{"formula": "LaY4In5", "sg": "P4/mmm", "xc": "DFT (r2SCAN)", "energy above hull [meV/atom]": 17, "cohesive energy [eV/atom]": 3.86, "states at Fermi level [per eV per atom]": 0.48, "unenhanced Sommerfeld coefficient [mJ/(mol K²)]": 11.3, "density [g/cm³]": 6.49}
{"formula": "LaCuGa5", "sg": "P4/mmm", "xc": "DFT (r2SCAN)", "energy above hull [meV/atom]": 160, "cohesive energy [eV/atom]": 3.46, "states at Fermi level [per eV per atom]": 0.38, "unenhanced Sommerfeld coefficient [mJ/(mol K²)]": 6.30, "density [g/cm³]": 6.74}
{"formula": "Sc3Ru4In", "sg": "R-3m", "xc": "DFT (r2SCAN)", "energy above hull [meV/atom]": 36, "cohesive energy [eV/atom]": 5.41, "states at Fermi level [per eV per atom]": 0.74, "unenhanced Sommerfeld coefficient [mJ/(mol K²)]": 14.00, "density [g/cm³]": 8.32}
{"formula": "La4SiAs2", "sg": "I-42d", "xc": "r2SCAN+rVV10", "energy above hull [meV/atom]": 13, "cohesive energy [eV/atom]": 5.28, "states at Fermi level [per eV per atom]": 1.03, "unenhanced Sommerfeld coefficient [mJ/(mol K²)]": 16.94, "density [g/cm³]": 6.22}
{"formula": "Ni12ZnAs3", "sg": "P4/mmm", "xc": "DFT (r2SCAN)", "energy above hull [meV/atom]": 38, "cohesive energy [eV/atom]": 4.26, "states at Fermi level [per eV per atom]": 0.64, "unenhanced Sommerfeld coefficient [mJ/(mol K²)]": 24.0, "density [g/cm³]": 9.27}
{"formula": "Hf5Mn7", "sg": "P-3m1", "xc": "DFT (r2SCAN)", "energy above hull [meV/atom]": 52, "cohesive energy [eV/atom]": 4.65, "states at Fermi level [per eV per atom]": 0.88, "unenhanced Sommerfeld coefficient [mJ/(mol K²)]": 24.8, "density [g/cm³]": 10.51, "formation energy with spin-orbit coupling [eV/atom]": -0.119}
{"formula": "La2MgGa", "sg": "P4/mmm", "xc": "DFT (r2SCAN)", "energy above hull [meV/atom]": 73, "cohesive energy [eV/atom]": 3.46, "states at Fermi level [per eV per atom]": 1.11, "unenhanced Sommerfeld coefficient [mJ/(mol K²)]": 10.44, "density [g/cm³]": 5.37}
{"formula": "ZrRh6Ga5", "sg": "Cmmm", "xc": "DFT (r2SCAN)", "energy above hull [meV/atom]": 7, "cohesive energy [eV/atom]": 5.17, "states at Fermi level [per eV per atom]": 0.27, "unenhanced Sommerfeld coefficient [mJ/(mol K²)]": 7.7, "density [g/cm³]": 10.3}
{"formula": "UCoSi2", "sg": "Cmcm", "xc": "DFT (r2SCAN)", "energy above hull [meV/atom]": 0.0, "cohesive energy [eV/atom]": 5.46, "states at Fermi level [per eV per atom]": 0.60, "unenhanced Sommerfeld coefficient [mJ/(mol K²)]": 5.68, "density [g/cm³]": 9.14, "formation energy with spin-orbit coupling [eV/atom]": -0.591}
{"formula": "Zr3NiGa3", "sg": "C2/m", "xc": "DFT (r2SCAN)", "energy above hull [meV/atom]": 37, "cohesive energy [eV/atom]": 4.99, "states at Fermi level [per eV per atom]": 0.63, "unenhanced Sommerfeld coefficient [mJ/(mol K²)]": 10.43, "density [g/cm³]": 7.22}
{"formula": "Zn2In2Bi", "sg": "P4/mbm", "xc": "DFT (r2SCAN)", "energy above hull [meV/atom]": 161, "cohesive energy [eV/atom]": 1.88, "states at Fermi level [per eV per atom]": 0.36, "unenhanced Sommerfeld coefficient [mJ/(mol K²)]": 4.20, "density [g/cm³]": 8.11, "formation energy with spin-orbit coupling [eV/atom]": 0.128}
{"formula": "La2NiAl10", "sg": "I4/mmm", "xc": "DFT (r2SCAN)", "energy above hull [meV/atom]": 5, "cohesive energy [eV/atom]": 4.15, "states at Fermi level [per eV per atom]": 0.26, "unenhanced Sommerfeld coefficient [mJ/(mol K²)]": 7.9, "density [g/cm³]": 3.95}
{"formula": "TiAuZn", "sg": "P-6m2", "xc": "DFT (r2SCAN)", "energy above hull [meV/atom]": 50, "cohesive energy [eV/atom]": 3.54, "states at Fermi level [per eV per atom]": 0.58, "unenhanced Sommerfeld coefficient [mJ/(mol K²)]": 4.08, "density [g/cm³]": 10.65, "formation energy with spin-orbit coupling [eV/atom]": -0.379}
{"formula": "TiTaZn4", "sg": "F-43m", "xc": "DFT (r2SCAN)", "energy above hull [meV/atom]": 58, "cohesive energy [eV/atom]": 3.26, "states at Fermi level [per eV per atom]": 0.50, "unenhanced Sommerfeld coefficient [mJ/(mol K²)]": 7.14, "density [g/cm³]": 9.28, "formation energy with spin-orbit coupling [eV/atom]": -0.167}
{"formula": "Ca2Co2Si2C", "sg": "C2/m", "xc": "DFT (r2SCAN)", "energy above hull [meV/atom]": 60, "cohesive energy [eV/atom]": 4.77, "states at Fermi level [per eV per atom]": 0.39, "unenhanced Sommerfeld coefficient [mJ/(mol K²)]": 6.37, "density [g/cm³]": 4.04}
{"formula": "YRhAg2", "sg": "I4/mmm", "xc": "DFT (r2SCAN)", "energy above hull [meV/atom]": 23, "cohesive energy [eV/atom]": 4.24, "states at Fermi level [per eV per atom]": 0.30, "unenhanced Sommerfeld coefficient [mJ/(mol K²)]": 2.88, "density [g/cm³]": 9.26}